First-principles data

Calculations on SrCa2F6 [I4/mmm] with DFT-LDA yield a unit cell volume (Z = 2) of 241.0 Å³.